Computed values

r²SCAN+D3(BJ) run on ScSb3SeTe5 [Pm, No. 6] finished: mean distance between the scandium site and the 6 closest atoms = 2.914 Å